In2Al3GaAs4Sb2 in P1 by r2SCAN+rVV10 -> direction-averaged hole mass m_h (harmonic mean) 0.164 m₀, energy relative to the composition-weighted average of InAl2As2Sb and InGa2As2Sb in their Cm forms -2.525 meV atom⁻¹
LaAg5F8 in I-4m2 by PBEsol (remark: doubtful) -> direction-averaged hole mass m_h (harmonic mean) 5.735 m₀